Calculated properties

IrCa₄O₆ (R3̄c, #167), interstitial Ca diffusion, path: the easiest by r2SCAN on a learned potential's paths => migration energy ΔE_m 0.62 eV
SrP (P6̄2m, #189) by r2SCAN + SOC (remark: The undoped crystal's own electrons and holes change the coefficient by 10 μV/K or more up to 10¹⁹ per cm³ at 900 K, and the second set's often at heavier doping and lower temperature too. Those values hang on the gap, and on giving electrons and holes the same relaxation time. r2SCAN usually makes a gap too narrow. HSE06 gives these bands a gap of 1.12 eV) => undoped Seebeck coefficient α at 600 K (scattering rate ∝ DOS) -451 μV/K, undoped Seebeck coefficient α at 900 K (scattering rate ∝ DOS) -302 μV/K
DyNiGa4 (Cmcm) by r2SCAN => shear modulus 53.5 GPa, elastic modulus 136 GPa, Poisson's ratio σ 0.27, volumetric mass density 8.29 g/cm³, bulk modulus (K) 99.6 GPa, universal anisotropy index (5G_V/G_R + K_V/K_R − 6) 0.28
Sr₄PBr₅ (C2/m, #12) by r2SCAN+rVV10 => upper limit of the phonon spectrum 270 cm^-1, maximum longitudinal phonon frequency at the Gamma point 270 cm^-1, ⟨ω_ph⟩ 113 cm^-1, Debye temperature θ_D from the average phonon frequency 217 K, largest frequency gap in the phonon band structure 36 cm^-1, zero-point energy 21.0 meV per atom